Computed values

Task: estimate the HSE06+SOC result for free carriers (electrons) in N₂S₂SeY₄ in C2/m.
Answer: Seebeck coefficient at 900 K (doping 1e+18 per cm³) -664 μV/K, Seebeck coefficient at 900 K (doping 1e+19 per cm³) -466 μV/K, Seebeck coefficient at 900 K (doping 1e+20 per cm³) -268 μV/K and Seebeck coefficient at 900 K (doping 1e+21 per cm³) -78 μV/K

Q: What does HSE give for KReF5 in C2/c?
A: The theoretical least direct gap is 3.28 eV.

Q: What does HSE give for ν-BDyO₃ (remark: 4f levels left out)?
A: The theoretical least direct gap is 7.27 eV.

Task: estimate the r²SCAN result for AgCuZnZr in F-43m.
Answer: electrons per atom (filled shells, Zr 4d) 3.7, band centre from the Fermi level (filled shells, Zr 4d) -2.02 eV, electrons per atom (filled shells, Cu 3d) 9.7, band centre from the Fermi level (filled shells, Cu 3d) -3.04 eV, electrons per atom (filled shells, Ag 4d) 9.8 and band centre from the Fermi level (filled shells, Ag 4d) -5.11 eV

Task: estimate the r²SCAN result for Li4CuNBr2 in Immm.
Answer: theoretical band gap 1.45 eV

Task: estimate the r2SCAN with HSE06 band edges result for the Hᵢ defect in Hf₃O₁₂SnSr₄ in P-1 (optimal growth conditions for forming the defect).
Answer: formation energy with Fermi level in mid gap 1.27 eV

Q: What does HSE give for In₂Se₃ in I4₁md?
A: The theoretical band gap is 2.27 eV.
As measured, In2Se3 (phase not stated) has a band gap of 1.3 eV.

Q: What does r2SCAN+U give for beta-BaO₁₄P₄V₂ (evaluated at temperature T = 300 K)?
A: The median free path (heat carriers) is 14 nm, the median speed (heat carriers) is 2.7 km/s and the median lifetime (heat carriers) is 5.7 ps.

Task: estimate the r2SCAN+rVV10 result for IMnSbSe₂ in C2/m (evaluated at temperature T = 300 K).
Answer: cubic forces at classical thermal displacements percent of harmonic 20, four phonon percent of heat carrying phonons scattering 10 and tunnelling percent of conductivity 17

Task: estimate the r2SCAN shifted to the HSE06 gap result for F₆HgRb₃ in P2₁/c.
Answer: refractive index at 589 nm (along b) 1.60, refractive index at 589 nm (perpendicular to the bc plane) 1.65 and refractive index at 589 nm (along c) 1.71

Task: estimate the r²SCAN result for YCu2Ga3 in P6/mmm.
Answer: colour CIELAB (L*) 83, colour CIELAB (a*) 1, colour CIELAB (b*) 5 and colour CIELAB (C*) 5

Q: What does perturbation theory (r2SCAN) give for Lu2Se2S in Immm?
A: The electronic permittivity, as AMSET was given it is 6.6.

Task: estimate the M11-L result for K2ZnCdAs2 in P-4m2.
Answer: theoretical band gap 0.65 eV

Q: What does r²SCAN give for CdO₈PbSe₂ in R-3?
A: The distance to the next valence band is 0.00 eV.

Task: estimate the TM result for a neutral Si vacancy (site 3 of 5) in Si5C in P2/m (24-atom cell).
Answer: density of states within about 0.4 eV of the Fermi level 0.190 states/eV per atom

Task: estimate the WC result for AuB₄Mg in P6/mmm ((2+2) SL).
Answer: density of states within about 0.4 eV of the Fermi level 0.274 states/eV per atom

Task: estimate the r²SCAN result for Pd₇Pt₃ in C2/m.
Answer: mean Bader charge (Pd) 0.08 e and mean Bader charge (Pt) -0.19 e

Q: What does r²SCAN give for PS₃Zr₃ in I4₁32?
A: The shear modulus is 60.1 GPa, the Young's modulus is 146 GPa, the Poisson ratio is 0.22, the density is 4.70 g/cm³, the hydrostatic bulk modulus is 85.6 GPa and the universal anisotropy index is 0.70.

Q: What does r²SCAN give for Cu₄Ge₄U₃ in Immm?
A: The plasma frequency is 1.41 eV, the rms Fermi velocity is 1.77 ×10⁵ m/s, the resistivity times mean free path is 50.1 ×10⁻¹⁶ Ω m², the lowest plasma frequency is 1.15 eV, the highest plasma frequency is 1.66 eV and the resistivity times mean free path along best axis is 35.9 ×10⁻¹⁶ Ω m².

Task: estimate the MS2 result for D019 Ir₃Mo (remark: doubtful: the average over energy may be far from the value at the Fermi level itself, and can even change the other way).
Answer: density of states within about 0.2 eV of the Fermi level 0.584 states/eV per atom

Task: estimate the r2SCAN+rVV10 result for the (101) surface of CaAgSb in Pnma.
Answer: surface energy 0.88 J/m2

Q: What does r²SCAN give for CrCuGeS₄ in Imma (evaluated at temperature T = 300 K)?
A: The frequency below which heat is carried in 100 nm grains (50%) is 70 cm-1 and the frequency below which heat is carried in 100 nm grains (90%) is 168 cm-1.

Q: What does r²SCAN give for Ba₃In₂O₆ in I4/mmm?
A: The mean Bader charge (Ba) is 1.55 e, the mean Bader charge (In) is 1.82 e and the mean Bader charge (O) is -1.38 e.

Task: estimate the r2SCAN with HSE06 band edges result for the V_O defect in B₂CsNbO₆ in Pmn2₁ (2a site (0, 0.94, 0.39), most favorable growth conditions for the defect) (remark: further charges may be stable).
Answer: formation energy with Fermi level in mid gap -1.50 eV

Q: What does r2SCAN+D3(BJ) give for P substituting for Se in 1T-VSe2 in P-3m1 (1 in 18)?
A: The lattice constant a is 3.380 Å, the lattice constant c is 6.060 Å, the mean distance from the doped site to its 3 nearest neighbours is 2.351 Å and the change in volume per atom is -1.487 %.

Task: estimate the SCAN result for MnS₂Zn in P3m1 (magnetic ordering: ferromagnetic).
Answer: theoretical band gap 1.24 eV

Task: estimate the r2SCAN+rVV10 result for C6H12N6O9Pb in P-1.
Answer: energy above hull 342 meV/atom, cohesive energy 4.37 eV/atom, density 2.63 g/cm³ and formation energy with spin-orbit coupling -0.480 eV/atom

Task: estimate the HSE result for MgAgAs-type LuPtSb.
Answer: theoretical least direct gap 0.42 eV, theoretical band gap with spin-orbit coupling 0.21 eV and theoretical least direct gap with spin-orbit coupling 0.21 eV

Q: What does r²SCAN give for BPSi₂ in I-42d?
A: The isochoric specific heat at 298 K is 0.712 J/(g K).

Q: What does DD-RSH-CAM give for the K_Ba defect in BaMg₃N₄Ti in Cm (remark: further charges may be stable)?
A: The transition level above valence band (0/-1) is 1.03 eV and the transition level below conduction band (0/-1) is 2.76 eV.

Task: estimate the r²SCAN result for Cs2Pu3O8(TeO3)2 in P-1.
Answer: nearest neighbours (Pu–O) 1.77 Å, nearest neighbours (Te–O) 1.85 Å and nearest neighbours (Cs–O) 3.03 Å

Task: estimate the DD-RSH-CAM result for Al2SSe2 in Cc (-0.5% uniaxial strain along [001]).
Answer: theoretical band gap 4.19 eV